First-principles data

* Ba4HfRu3O12 in R-3m: DFT-r2SCAN ab-plane effective electron mass 3.3 m₀, electron effective mass along c 15 m₀
* In3(PO4)2 in #220: DFT-r2SCAN maximum effective transverse piezoelectric coefficient e31,f 1.49 C/m², energy-harvesting figure of merit FOM_max 9.8 GPa
* TiCoSi (titanium cobalt silicide) in #189, substitutional Fe on the Co site, 1 in 9: optB88-vdW (remark: doubtful: it includes the strain energy of another functional's geometry) ΔE_sub 0.24 eV
* aluminium nitride (AlN), substitutional C on the N site next to substitutional Zn on the Al site: DFT-HSE06 (remark: C_N–Zn_Al(+3) has rearranged away from the named sites) transition level (3+/0) above Ev 1.07 eV, transition level (3+/0) below Ec 4.53 eV
* Y12Si5S28 in #143: DFT-r2SCAN bulk modulus B 70 GPa
* S73As19Te8 glass: r2SCAN+rVV10 (remark: a learned potential made the glass) density 2.90 g/cc
* NiMnSe2 (nickel manganese selenide) in #123: r2SCAN+rVV10 Ni 3d orbital occupancy per atom 8.6, barycentre of the filled part of the Ni 3d band referenced to the Fermi energy -2.71 eV, Mn 3d orbital occupancy per atom 5.4, barycentre of the filled part of the Mn 3d band referenced to the Fermi energy -2.92 eV, Se 4p orbital occupancy per atom 4.9, barycentre of the filled part of the Se 4p band referenced to the Fermi energy -3.60 eV
* film of Ni (001) on Al2O3 (11−20) (corundum type): r2SCAN+rVV10 (remark: this method failed a lab check: a work of adhesion's change between two substrates) work of separation 1.77 J/m², metal–substrate work of adhesion Wa (not exceeding 2σ_metal) 1.77 J/m², Young–Dupré contact angle 113 °; vs experiment: Ni on Al2O3 (α): work of adhesion 0.645 J/m² (solid metal, hydrogen atmosphere, high temperature, contact angle)
* KGe2VCl8 in #2: r2SCAN+U+rVV10 average Bader charge of K 0.89 e, average Bader charge of Ge 1.18 e, average Bader charge of V 1.76 e, average Bader charge of Cl -0.63 e
* Al2O3-La2O3-Ta2O5 glass (molar ratio 60:34:6): r2SCAN+rVV10 (remark: a learned potential made the glass) high-frequency dielectric constant 3.41, static dielectric constant κ 14.7
* Pt5AlTe2 (platinum aluminum telluride) in #139: r2SCAN+D4 mean atomic volume 19.4 Å^3/atom
* AuAlS2 in P63/mmc, holes: HSE06 with spin–orbit coupling S at carrier concentration 1e+18 cm⁻³ and T = 300 K 616 μV K⁻¹, S at carrier concentration 1e+19 cm⁻³ and T = 300 K 418 μV K⁻¹, S at carrier concentration 1e+20 cm⁻³ and T = 300 K 225 μV K⁻¹, S at carrier concentration 1e+21 cm⁻³ and T = 300 K 82 μV K⁻¹